r²SCAN-L gives Cu1 Ir1 Pt1 in P4/nmm, no. 129 a cell volume V (6 atoms) of 84.21 Å³.
PBEsol gives La1 Nb1 O8 Ta1 Y1 in P2, no. 3 a cell volume V of 153.5 Å³, a number of formula units Z of 1 and a volume per atom of 12.79 Å³.
PBE+U gives Ag1 Co1 F6 Fe1 in P4<sub>2</sub>nm, no. 102 a cell volume V of 246.2 Å³ and a number of atoms in the cell of 18.
HSE06 gives Ca1 O1 in Cmmm, no. 65 a cell volume V (Z = 6) of 183.6 Å³ and a volume per atom of 15.30 Å³.
HSE12s gives N1 V6 in P-31m, no. 162 a cell volume V of 84.37 Å³, a number of atoms in the cell of 7 and a volume per atom of 12.05 Å³.
r2SCAN predicts that Ti2Mn3Ge in P63/mmc has a cell volume V (12 atoms) of 170.0 Å³.
PBEsol gives Cr3 Pt2 W3 in R32, no. 155 a cell volume V (hexagonal axes, 24 atoms) of 335.9 Å³ and a volume per atom of 14.00 Å³.
r2SCAN predicts that Bi2 Ca1 Mn2 in P2<sub>1</sub>/m, no. 11 has a cell volume V of 264.9 Å³ and a number of formula units Z of 2.
PBEsol gives Ni1 Pd1 Si2 in Pmn2<sub>1</sub>, no. 31 a cell volume V (Z = 2) of 106.0 Å³.
r2SCAN gives Ge1 La4 N3 in P2<sub>1</sub>/m, no. 11 a cell volume V (Z = 2) of 339.5 Å³ and a volume per atom of 21.22 Å³.
r2SCAN gives β′-Ni<sub>2</sub>TiAl a cell volume V (Z = 4) of 199.8 Å³.
TM predicts that TaV2Mn in Immm has a cell volume V (Z = 2) of 109.4 Å³.